First-principles data

Crystal & Space group & Theory & Result \\
\hline
Fe3Ge & Pm-3m & r²SCAN+SOC & Fe orbital magnetic moment (spin quantization axis along a) 0.050 μ_B \\
ScFe$_{2}$GeC & Cmcm & r²SCAN+SOC & Fe orbital moment for magnetization along the b axis 0.052 μ_B \\
Mn$_{17}$Fe$_{12}$ & I$\bar{4}$3m & r²SCAN+SOC & Fe orbital magnetic moment (spin quantization axis along a) 0.038 μ_B \\
Hf2FeRu & P4/mmm & r²SCAN+SOC & Fe orbital magnetic moment (spin quantization axis along a) 0.009 μ_B \\
HfV2Se6 & C2/m & r²SCAN+SOC & orbital moment μ$_{L}$ of Hf for spins parallel to [0.41 0 1] -0.006 μ_B; orbital moment μ$_{L}$ of V for spins parallel to [0.41 0 1] -0.022 μ_B; Hf orbital moment for magnetization along the b axis -0.001 μ_B; V orbital moment for magnetization along the b axis -0.016 μ_B \\
TiCrRhGa & F$\bar{4}$3m & r²SCAN+SOC & Ti orbital magnetic moment (spin quantization axis along a) -0.009 μ_B; Cr orbital magnetic moment (spin quantization axis along a) -0.015 μ_B; Rh orbital magnetic moment (spin quantization axis along a) 0.007 μ_B \\
Hf$_{2}$VAuC & P4/mmm & r²SCAN+SOC & V orbital moment for magnetization along the b axis -0.059 μ_B; orbital magnetic moment of vanadium with spins along c -0.061 μ_B \\
FePd2Cu2 & C2/m & r²SCAN+SOC & Cu orbital moment for magnetization along the b axis 0.003 μ_B \\
Sc$_{3}$Co$_{2}$Ni & P4/mmm & r²SCAN+SOC & orbital magnetic moment of cobalt with spins along c 0.038 μ_B; orbital magnetic moment of nickel with spins along c 0.009 μ_B; Co orbital magnetic moment (spin quantization axis along a) 0.039 μ_B; Ni orbital magnetic moment (spin quantization axis along a) 0.016 μ_B \\
Mn$_{2}$Pd$_{2}$Au & C2/m & r²SCAN+SOC & Pd orbital moment for magnetization along the b axis 0.002 μ_B; Au orbital moment for magnetization along the b axis 0.003 μ_B \\
ScHfFeCu & P4mm & r²SCAN+SOC & orbital magnetic moment of iron with spins along c 0.024 μ_B; Sc orbital magnetic moment (spin quantization axis along a) 0.000 μ_B \\
Nb$_{3}$Co$_{8}$Pt & P3m1 & r²SCAN+SOC & Pt orbital magnetic moment (spin quantization axis along a) 0.036 μ_B \\
HfCoNiPt & Pmmm & r²SCAN+SOC & orbital magnetic moment of platinum with spins along c 0.029 μ_B \\
Zr$_{2}$Mn$_{3}$Al & C2/m & r²SCAN+SOC & orbital moment μ$_{L}$ of Zr for spins parallel to [0.36 −0.09 1] -0.005 μ_B \\
NbNiIrGa & I$\bar{4}$m2 & r²SCAN+SOC & Nb orbital magnetic moment (spin quantization axis along a) -0.004 μ_B; Ni orbital magnetic moment (spin quantization axis along a) 0.024 μ_B \\
Ti$_{2}$NiPd$_{9}$ & P4/mmm & r²SCAN+SOC & orbital magnetic moment of nickel with spins along c 0.086 μ_B; Ni orbital magnetic moment (spin quantization axis along a) 0.093 μ_B \\
Hf$_{5}$FeRu$_{4}$ & P4/mmm & r²SCAN+SOC & orbital magnetic moment of iron with spins along c 0.022 μ_B \\
FePd$_{15}$Sn$_{4}$ & P4/mmm & r²SCAN+SOC & orbital magnetic moment of iron with spins along c 0.050 μ_B \\
YCo3ZnB & P6/mmm & r²SCAN+SOC & orbital magnetic moment of cobalt with spins along c 0.054 μ_B; Co orbital magnetic moment (spin quantization axis along a) 0.054 μ_B \\
LaFeIn2 & Cmcm & r²SCAN+SOC & Fe orbital moment for magnetization along the b axis 0.076 μ_B; orbital magnetic moment of lanthanum with spins along c 0.000 μ_B; orbital magnetic moment of iron with spins along c 0.065 μ_B \\
Na$_{2}$LiVCl$_{6}$ & R3 & r²SCAN+SOC & orbital magnetic moment of vanadium with spins along c -0.021 μ_B; V orbital magnetic moment (spin quantization axis along a) -0.037 μ_B \\
ScMnRuAl & F$\bar{4}$3m & r²SCAN+SOC & orbital moment μ$_{L}$ of Sc with magnetisation parallel to [1 $\bar{1}$ 1] 0.000 μ_B; orbital moment μ$_{L}$ of Sc with magnetisation parallel to [110] -0.002 μ_B \\
Zr6CrBi2 & P-62m & r²SCAN+SOC & Cr orbital magnetic moment (spin quantization axis along a) -0.038 μ_B \\
FeNiP & P4/nmm & r²SCAN+SOC & orbital magnetic moment of nickel with spins along c 0.043 μ_B; Ni orbital magnetic moment (spin quantization axis along a) 0.030 μ_B \\